[r2SCAN] CaAl₂O(BO₃)₂ [R3̄c, #167], neutral Ca vacancy, at the Ca-rich extreme: formation energy of the unrelaxed defect = 12.35 eV, Δμ_tot = 2 μ_B
[r2SCAN] Y2CoIn8 [P4/mmm], neutral Co vacancy, Co-rich: formation energy of the unrelaxed defect = 0.32 eV, Δμ_tot = 0.4 μ_B
[r2SCAN+rVV10] Ag2HgSiSe4 [I-42m], neutral Hg vacancy, Hg-rich: formation energy of the unrelaxed defect = 1.91 eV
[r2SCAN] Ba₂CaC₆O₆N₆ [R3̄, #148], neutral Ba vacancy, at the Ba-rich extreme: formation energy of the unrelaxed defect = 11.79 eV, Δμ_tot = 2 μ_B
[r2SCAN] Y2Fe17C3 [R-3m], neutral Fe vacancy, site 9d at 0.5 0 0.5, Fe-rich: formation energy of the unrelaxed defect = 2.37 eV, Δμ_tot = -2.4 μ_B
[r2SCAN+rVV10] stannite Cu₂CdSiTe₄ [I4̄2m, #121], neutral Cd vacancy, at the Cd-rich extreme: formation energy of the unrelaxed defect = 1.75 eV, Δμ_tot = 0.0 μ_B
[r2SCAN] BaTa₂O₆ [P3̄1m, #162], neutral O vacancy, at the O-rich extreme: formation energy of the unrelaxed defect = 6.44 eV, Δμ_tot = 0.0 μ_B
[r2SCAN] Ti₇SiN₈ [Fm3̄m, #225], neutral Si vacancy, at the Si-rich extreme: formation energy of the unrelaxed defect = 1.49 eV, Δμ_tot = 0.0 μ_B
[r2SCAN] Ho₃ReB₇ [Cmcm, #63], neutral B vacancy, B-rich growth conditions, 4c site at fractional coordinates (0, 0.46, 0.25): formation energy of the unrelaxed defect = 3.05 eV
[r2SCAN] Li₄LaAg₅ [P4/mmm, #123], neutral Li vacancy, 2g (0, 0, 0.23), lithium-rich growth (remark: Another defect let the crystal relax to a form that is 5 meV per atom lower, so the crystal may be unstable, though in a metal so small a gain may come from the sampling of k-points): formation energy of the unrelaxed defect = 1.18 eV, Δμ_tot = 0.1 μ_B
[r2SCAN] PrFeGe₃ [I4mm, #107], neutral Ge vacancy, lattice site 2a (0 0 0.56), μ_Ge at the Ge-rich limit: formation energy of the unrelaxed defect = 1.46 eV, ΔM_tot (excluding 4f moments) = 1.5 μ_B
[r2SCAN+rVV10] BaZnBi₂ [I4/mmm, #139], neutral Bi vacancy, Bi-rich growth conditions, 4c site at fractional coordinates (0, 0.5, 0): formation energy of the unrelaxed defect = 1.25 eV